Formula; Symmetry; Functional; Plasma energy of the free electrons [eV]
BaPdGa; Pnma; r²SCAN, from the optical spectrum; 3.06
SrCu2Se6; Pnnm; r²SCAN+rVV10, from the optical spectrum; 2.61
κ-phase Hf9W4Co; -; r²SCAN, from the optical spectrum; 1.93
FeSiB; C2/m; r²SCAN, from the optical spectrum; 1.69
MgZn2Sb2; P-3m1, no. 164; r²SCAN, from the optical spectrum; 2.04
ThAsSe; P4/nmm, no. 129; r²SCAN, from the optical spectrum; 4.95
Ho3Zr2Al4; P63/mcm, no. 193; r²SCAN, from the optical spectrum; 1.98
Zr4GaC2; Cmcm, no. 63; r²SCAN, from the optical spectrum; 3.38
K2AgAu; Pmma, no. 51; r²SCAN+rVV10, from the optical spectrum; 1.61
Y4ZnSe3; I4/mmm, no. 139; r²SCAN, from the optical spectrum; 2.45
PrCu2Sn2; P4/nmm, no. 129; r²SCAN, from the optical spectrum; 4.59
Ba5Pd6; Cmmm, no. 65; r²SCAN, from the optical spectrum; 1.72
Zr4N5; C2/m; r²SCAN, from the optical spectrum; 2.76
TiMn2 Laves phase; -; r²SCAN, from the optical spectrum; 2.01